DFT results

* YAuZnGa2 in I-4m2: r²SCAN reflectance at a wavelength of 450 nm 47 %, reflectance at a wavelength of 550 nm 46 %, reflectance at a wavelength of 633 nm 50 %, reflectance at a wavelength of 650 nm 50 %
* C6H8N10S2Zn in P-1: r2SCAN+rVV10 V_zz(Zn) 2.90 ×10²¹ V/m², (V_xx − V_yy)/V_zz at the Zn site 0.70, absolute value of the nuclear quadrupole coupling constant of zinc 8.56 MHz, position of the highest-frequency peak in the zinc NQR spectrum 2.38 MHz
* Ba2CuGe2Si in Fmmm: r²SCAN Ba-5d N(E_F) per eV per Ba atom 0.18, Cu-3d N(E_F) per eV per Cu atom 0.029, Ge-4s N(E_F) per eV per Ge atom 0.003, Ge-4p N(E_F) per eV per Ge atom 0.18, Si-3p N(E_F) per eV per Si atom 0.085
* Cu2InAlTe4 in I-4: r2SCAN and r2SCAN+rVV10 electronic contribution to the dielectric constant 9.87, ionic permittivity 1.88, n 3.14, n_max − n_min 0.040, optical reflectivity at photon energies below E_g 0.267, electronic polarisability 40.5 Å³ per formula unit